CoRh2Al3 (P4/mmm)
functional: DFT-r2SCAN
m(Co): 0.70 μB

CdAmTiSbO7 (Imma)
functional: DFT-r2SCAN
m(Am): 5.37 μB

VSrO3 (P2_1/m)
functional: r2SCAN+U
m(V): 0.75 μB

Cu2Bi2CeO4S2 (I4/mmm)
functional: DFT-r2SCAN
m(Ce): 0.27 μB
m(Cu): -0.07 μB
m(S): -0.04 μB